r²SCAN predicts that crystalline Ti3TaC4 on amorphous HfO2 with 4.5 O/nm² between them (remark: a learned potential made the glass) has a work function of the parted electrode of 5.053 eV. r²SCAN predicts that the crystalline Nb3ZrN4–a-Al2O3 interface, with 4.5 O/nm² at the interface (remark: a learned potential made the glass) has a work function of the parted electrode of 5.476 eV. r²SCAN predicts that the crystalline MoNb–a-HfO2 interface (remark: a learned potential made the glass) has a work function of the parted electrode of 4.452 eV and a unrelaxed work of separation of 2.690 J/m². r²SCAN predicts that crystalline AuRe on amorphous Al2O3 with 7 O/nm² between them (remark: a learned potential made the glass) has a work function of the parted electrode of 5.801 eV and a unrelaxed work of separation of 1.864 J/m². r²SCAN gives the nickel–a-HfSiO4 interface (remark: a learned potential made the glass) a work function of the parted electrode of 4.39 eV and a unrelaxed work of separation of 1.09 J/m². r²SCAN gives the largely disordered La3Pt–a-ZrO2 interface, with 2 O/nm² at the interface (remark: a learned potential made the glass) a work function of the parted electrode of 2.727 eV and a unrelaxed work of separation of 4.656 J/m². r²SCAN gives the crystalline Rh3Pb–a-HfO2 interface (remark: a learned potential made the glass) a work function of the parted electrode of 4.410 eV and a unrelaxed work of separation of 0.887 J/m². r²SCAN gives the AlSc–a-ZrO2 interface (remark: a learned potential made the glass) a work function of the parted electrode of 3.16 eV and a unrelaxed work of separation of 3.87 J/m². r²SCAN gives the crystalline Zr3Mg–a-ZrO2 interface (remark: a learned potential made the glass) a work function of the parted electrode of 3.671 eV and a unrelaxed work of separation of 4.263 J/m². r²SCAN gives the crystalline RuTi–a-Al2O3 interface, with 4.5 O/nm² at the interface (remark: a learned potential made the glass) a work function of the parted electrode of 4.353 eV and a unrelaxed work of separation of 2.968 J/m². r²SCAN predicts that the crystalline IrPt–a-HfSiO4 interface (remark: a learned potential made the glass) has a work function of the parted electrode of 5.574 eV and a unrelaxed work of separation of 0.825 J/m². r²SCAN gives the largely disordered strontium–a-Al2O3 interface, with 2 O/nm² at the interface (remark: a learned potential made the glass) a work function of the parted electrode of 2.758 eV and a unrelaxed work of separation of 2.506 J/m². r²SCAN gives the LaNi–a-HfO2 interface (remark: a learned potential made the glass) a work function of the parted electrode of 2.67 eV and a unrelaxed work of separation of 2.67 J/m². r²SCAN predicts that crystalline WAlN2 on amorphous HfO2 with 2 O/nm² between them (remark: a learned potential made the glass) has a work function of the parted electrode of 4.698 eV and a unrelaxed work of separation of 4.064 J/m². r²SCAN predicts that the crystalline silver–a-Al2O3 interface (remark: a learned potential made the glass) has a work function of the parted electrode of 4.498 eV and a unrelaxed work of separation of 0.494 J/m². r²SCAN predicts that crystalline W3HfN4 on amorphous ZrO2 with 2 O/nm² between them (remark: a learned potential made the glass) has a work function of the parted electrode of 5.327 eV and a unrelaxed work of separation of 4.706 J/m².